When cubic Pt(110) on top of tetragonal La2O2Te(103) is calculated with r2SCAN+rVV10 with HSE06 band edges (remark: this method failed a lab check: a barrier's change between two metals on one substrate), the n-type Schottky barrier is 1.82 eV and the p-type Schottky barrier is 0.800 eV.

We ran r2SCAN with HSE06 band edges on the interface between ScSi and Si(111), with segregated Sb (remark: this method failed its lab check) and found that its n-type Schottky barrier is 0.39 eV and its p-type Schottky barrier is 0.73 eV.